Crystal	Symmetry	Functional	Energy spacing of the two uppermost valence bands [eV]
TlC₃H₂S	P1̄	r²SCAN	0.02
Bi₂S₃O₁₂	R3̄	r²SCAN	0.00
YN₅H₂₇B₃	P6₃	r2SCAN+rVV10	0.00
C₁₀H₇BrClNO	P1̄	r2SCAN+rVV10	0.24
Cd2(C4O4)(OH)2	Pbca	r2SCAN+rVV10	0.00
AlInBa₂O₅	P6₃/mmc	r²SCAN	0.00
MoBr₆	R3̄	r2SCAN+rVV10	0.07
(NH₄)₂Nd₂(CO₃)(C₂O₄)₃·2H₂O	P1̄	r2SCAN+rVV10	0.23
In₂Tl₃CsCl₆	C2/m	r2SCAN+rVV10	0.20
Bi₂CaBa₃O₉	P3̄m1	r²SCAN	0.00
Li₂SiF₆	P321	r²SCAN	0.00
K3NaZn2Ge2	Pm	r²SCAN	0.71